LiCoVO₄ (Imma), element: Li
functional: DFT (r2SCAN)
binding energy averaged over all Li atoms in the crystal: 3.64 eV/atom
mean deinsertion voltage from the starting composition to the Li-free host: 3.64 V
ΔV/V0 on Li insertion (V0 = volume of the Li-free host): 25.1 %
E_hull of the fully Li-depleted phase (that phase excluded from the hull): 56 meV per atom
average voltage for full Li extraction: 3.64 V

sphalerite (ZnS), +3% axial strain along [001] at fixed cross-section
functional: GW (G₀W₀@PBE)
computed energy gap: 3.2 eV
experiment: unstrained ZnS (β, F-43m): band gap 3.54 eV (300 K)

Mn₃PbBi₂ (P6₃/mmc)
functional: a learned potential, on a structure that the potential relaxed and DFT didn't
V_MLIP (MLIP-relaxed geometry, not DFT-relaxed): 23.50 Å^3/atom
formation energy from a machine-learning potential on its own relaxed structure without DFT relaxation: 0.107 eV/atom
MLIP energy above competing phases (MLIP-relaxed structure, no DFT relaxation): 107 meV per atom

Zn₂SiO₄ (R3̄)
functional: r2SCAN+rVV10
D_calc: 4.29 g/cm³
E_hull (compound itself excluded from the hull): -24 meV per atom
E_coh per atom: 5.09 eV/atom
experiment: density 4 g/cm³ (willemite, specific gravity of mineral)

Li₈Au₄Ga₂AsP (Pm)
functional: DFT (PBE)
density of states N(E) averaged over approximately EF ± 0.4 eV: 0.227 states/eV per atom

RuBe (Cmcm)
functional: DFT (r2SCAN)
ΔHf: -0.2 eV/atom

VGeSe₄ (P3̄m1), superlattice with 1/1 periodicity
functional: r2SCAN+rVV10
remark: doubtful: the average over energy may be far from the value at the Fermi level itself, and can even change the other way
density of states N(E) averaged over approximately EF ± 0.4 eV: 0.422 states/eV per atom

NaZnF3 (R3c)
functional: DFT (r2SCAN)
D_calc: 4.05 g/cm³
E_hull (compound itself excluded from the hull): 11 meV per atom
E_coh per atom: 3.80 eV/atom

Na₄ZnPCl₃ (P4/nmm)
functional: an independent-particle absorption spectrum (r2SCAN+rVV10, shifted to HSE06's gap)
birefringence (λ = 589 nm): 0.124
real part of the complex refractive index at 589 nm: 2.13
computed absorption onset relative to the band gap: 0.33 eV

TeClF₅ (P2₁)
functional: r2SCAN+D4
ΔHf: -1.9 eV/atom

PtRhCu₂ (I4̄m2)
functional: DFT-LDA
remark: doubtful: it includes the strain energy of another functional's geometry
ΔHf: 0.0 eV/atom

Fr2SiS3 (P42/m)
functional: r2SCANh
mean atomic volume: 37 Å^3/atom

Ga₃P₂As (P3m1)
functional: PET-OMAD-S (machine-learned potential)
compression modulus: 73 GPa

Zn₂GeSe₄ (I4̄)
functional: r2SCAN, with polar phonons by Feynman's polaron
effective mass of the large electron polaron: 0.179 m_0

Hf₂Nb₂O₉ (Ima2)
functional: r2SCAN+rVV10
D_calc: 8.53 g/cm³
E_hull (compound itself excluded from the hull): 8 meV per atom
E_coh per atom: 7.40 eV/atom

HfFe₃B₂ (P6/mmm)
functional: DFT (PBE)
largest atom-resolved magnetic moment: 0.98 Bohr magnetons
spontaneous magnetization: 0.50 T
magnitude of the spin polarization at the Fermi level: 53 %
energy gain of the FM state over the most stable alternative spin configuration: 11 meV per magnetic atom